| Crystal | Space group | Case | Functional | Remark | Result | experiment |
|---|---|---|---|---|---|---|
| SnO | Pca21 | - | r2SCAN+rVV10 | - | K_0 20 GPa | SnO (P4/nmm): bulk modulus 35 GPa |
| Yb2(CN2)3 | #167 | - | DFT-r2SCAN | - | average Bader charge of Yb 2.12 e; average Bader charge of C 1.82 e; average Bader charge of N -1.62 e | - |
| Cd3Hg2SSe4 | #160 | - | DFT-HSE06 | - | computed smallest valence-to-conduction band gap at the same k-point 0.585 eV | - |
| trigonal IrGe4(0001)/trigonal Ge2Sb2Te5(0001) stack | - | - | r2SCAN+rVV10 with HSE06 band edges | this method failed a lab check: a barrier's change between two metals on one substrate | E_c − E_F at the interface 0.374 eV; E_F − E_v at the interface -0.0415 eV | - |
| 3R-molybdenum sulfide selenide | - | - | r2SCAN + spin-orbit coupling | The undoped crystal's own electrons and holes change the coefficient by 10 μV/K or more up to 10¹⁸ per cm³ at 900 K, and the second set's often at heavier doping and lower temperature too. Those values hang on the gap, and on giving electrons and holes the same relaxation time. r2SCAN usually makes a gap too narrow. HSE06 gives these bands a gap of 1.33 eV | thermoelectric power of the undoped crystal parallel to the a axis at 600 K -72 uV/K; thermoelectric power of the undoped crystal parallel to the a axis at 900 K -32 uV/K; Seebeck coefficient along c at zero doping and T = 600 K -188 uV/K; Seebeck coefficient along c at zero doping and T = 900 K -124 uV/K | - |
| FeRhPdCu | F-43m | - | DFT-HSE06 | - | computed band gap 0.0 eV | - |
| La3Ni4Ga2 | #12 | - | DFT-r2SCAN | - | Δ_SC 0.47 meV; superconducting gap spread 42 %; London penetration depth λ_L 90 nm; coherence length ξ 70 nm; renormalized Sommerfeld coefficient γ_0(1 + λ_ep) 31 mJ/(K² mol of formula units); total DOS at the Fermi level (both spins) 0.85 per eV per atom | - |
| amorphous 84TiO2·16ZrO2 | - | - | r2SCAN+rVV10 | a learned potential made the glass | minimum thermal conductivity κ_min at 300 K from the Cahill model 1.2 W m⁻¹ K⁻¹; Cahill–Pohl κ_min(T → ∞) 1.4 W m⁻¹ K⁻¹; P-wave velocity V_P 6.33 km s⁻¹; transverse sound velocity v_t 3.36 km s⁻¹ | - |
| Sc4InC2S | #187 | - | DFT-r2SCAN | - | DOS(E_F) 0.18 per eV per atom | - |
| U3Ni5Al19 | #63 | - | DFT-r2SCAN | - | total DOS at the Fermi energy calculated with SOC 0.37 per eV per atom | - |
| Na4SnSe4 | #114 | - | r2SCAN+rVV10 | - | minimum tin–selenium bond distance d_min 2.54 Å; minimum sodium–selenium bond distance d_min 2.90 Å | - |
| RbAgTmCl5 | #15 | - | r2SCAN+rVV10 | - | effective hole mass m_h along the reciprocal axis a* 2.3 m₀; hole eff. mass (b direction) 3.2 m₀; c-axis hole effective mass 4.4 m₀ | - |
| Ag5H2F12 | #14 | - | DFT-r2SCAN | - | elastic shear modulus 17 GPa; elastic modulus (E) 45 GPa | - |
| PrP5O14 | #14 | - | DFT-r2SCAN | - | electron effective mass at 17° from the c axis 0.56 m₀; effective mass of electrons at an angle of 17° to the normal of the (100) plane 0.60 m₀; conduction-band effective mass along b 0.63 m₀ | - |
| C12H16CoN2O8 | #44 | - | r2SCAN+rVV10 shifted to the HSE06 gap | - | threshold energy for direct absorption of 1 per micrometer 3.51 eV; computed onset–gap separation (E_onset − E_gap) 0.02 eV; threshold energy for direct absorption of 10 per micrometer 3.52 eV; coefficient of direct absorption for 589 nm light 0.00 per μm; η_max of an ideal 0.5 μm thick solar cell (direct transitions only) 0.8 % | - |
| Nb5Ru3 | #123 | point defect V_Ru[0] (site 1 of 2), 32-atom simulation cell | DFT-HSE06 | - | DOS near E_F (about ±0.4 eV) 0.832 states/eV per atom | - |
| Mn4Se5S | #12 | - | DFT-r2SCAN | - | second-order elastic constant C11 100 GPa; second-order elastic constant C12 29.7 GPa; second-order elastic constant C13 29.0 GPa; second-order elastic constant C22 114 GPa; second-order elastic constant C23 30.6 GPa; second-order elastic constant C33 67.7 GPa | - |
| Sr3Ca3SeTeS4 | #1 | 1:1 superlattice | DFT-HSE06 | - | theoretical density 3.624 g/cm3; mean nearest-neighbor separation 2.901 Å; lattice parameter a 7.374 Å; unit-cell edge length b 7.390 Å; unit cell dimension c 7.392 Å; average bond length from Ca to its 6 closest atoms 2.969 Å | - |
| ZnVAsO6 | P-31c | - | DFT-r2SCAN | - | principal component of the electric field gradient at the zinc site -0.134 ×10²¹ V/m²; (V_xx − V_yy)/V_zz at the Zn site 0.00; size of the Zn NMR quadrupolar coupling C_Q 0.395 MHz; max. NQR freq. (Zn) 0.118 MHz; principal component of the electric field gradient at the vanadium site 2.56 ×10²¹ V/m²; (V_xx − V_yy)/V_zz at the V site 0.00 | - |
| In2(CN2)3 | R-3c | interstitial N, in equilibrium with the phases into which the crystal would decompose | r2SCAN with HSE06 band edges | further charges may be stable | charge-state +3 formation energy (E_F at the VB maximum) 1.47 eV; charge-state +2 formation energy (E_F at the VB maximum) 1.83 eV; charge-state +1 formation energy (E_F at the VB maximum) 2.67 eV; charge-state 0 formation energy (E_F at the VB maximum) 3.59 eV; charge-state -1 formation energy (E_F at the VB maximum) 5.70 eV; charge-state -3 formation energy (E_F at the VB maximum) 11.94 eV | - |
| Pd3B | #182 | (10-10) surface plane, outermost layer half a layer of Pd, subsurface Pd2B | DFT-r2SCAN | - | isotropic surface stress f (tensile positive) 1.3 N/m | - |
| (N2H6)(BF4)2 | P-1 | - | r2SCAN+rVV10 | - | principal component of the electric field gradient at the boron site -0.22 ×10²¹ V/m²; (V_xx − V_yy)/V_zz at the B site 0.94; size of the B NMR quadrupolar coupling C_Q 0.215 MHz; max. NQR freq. (B) 0.122 MHz; principal component of the electric field gradient at the nitrogen site 8.32 ×10²¹ V/m²; (V_xx − V_yy)/V_zz at the N site 0.05 | - |
| Sc6FeCu5 | #71 | - | DFT-r2SCAN | - | maximum spin moment within an atomic sphere 1.62 μ_B | - |
| La2Ru2CP2 | #12 | - | DFT-r2SCAN | - | unscreened Drude ħω_p 3.19 eV; minimum unscreened plasma energy over polarizations 2.42 eV; lowest bulk plasmon energy 15.92 eV; solar absorptance α_s (opaque) 50 %; visible light transmission (VLT) through a 10 nm film 28 %; energy width ΔE of the hyperbolic window 0.00 eV | - |
| Ba3Lu4O9 | #146 | - | a search for surface states (r2SCAN) | a learned potential puts a cut that couldn't be used 0.43 J/m² lower | computed band gap narrowing due to unoccupied surface states 0.53 eV; computed energy by which filled surface states extend into the bandgap 0.22 eV; computed total extent of surface states into the band gap 0.75 eV | - |
| Bi3InS6 | Cmc21 | - | HSE06 + spin-orbit coupling | - | thermoelectric power of the undoped crystal parallel to the a axis at 900 K 209 uV/K; b-axis Seebeck coefficient α_b (undoped, T = 900 K) -466 uV/K; Seebeck coefficient along c at zero doping and T = 900 K -354 uV/K | - |
| Zr6C2N | #162 | - | SevenNet-0 (machine-learned potential) | doubtful: the cell is unstable against strain in DFT | K_0 143 GPa | - |
| Ca12Ag6Ga | Im-3 | - | DFT-r2SCAN | - | interband part of Im ε(ω) at a photon energy of 0.5 eV 112; interband part of Im ε(ω) at a photon energy of 0.75 eV 59; interband part of Im ε(ω) at a photon energy of 1 eV 26; interband part of Im ε(ω) at a photon energy of 1.25 eV 16; interband part of Im ε(ω) at a photon energy of 1.5 eV 16; interband part of Im ε(ω) at a photon energy of 2 eV 11 | - |
| Bi3SbTe6 | P21/m | holes | HSE06 + spin-orbit coupling | - | thermopower S with 1e+19 carriers/cm³ at 600 K 383 uV/K; thermopower S with 1e+20 carriers/cm³ at 600 K 221 uV/K; thermopower S with 1e+21 carriers/cm³ at 600 K 76 uV/K | - |
| Cs2Zn(N3)4 | #29 | - | DFT-r2SCAN | - | principal component of the electric field gradient at the zinc site -4.21 ×10²¹ V/m²; (V_xx − V_yy)/V_zz at the Zn site 0.93; size of the Zn NMR quadrupolar coupling C_Q 12.4 MHz; max. NQR freq. (Zn) 3.32 MHz | - |
| Ca2RhPt3Sn4 | #115 | - | DFT-r2SCAN | - | E_f -0.8 eV atom⁻¹ | - |
| amorphous Si76N24 (density 2.463 g/cm³) | - | - | r2SCAN+rVV10 | a learned potential made the glass | minimum thermal conductivity κ_min at 300 K from the Cahill model 1.2 W m⁻¹ K⁻¹; Cahill–Pohl κ_min(T → ∞) 1.5 W m⁻¹ K⁻¹; P-wave velocity V_P 8.33 km s⁻¹; transverse sound velocity v_t 4.87 km s⁻¹ | - |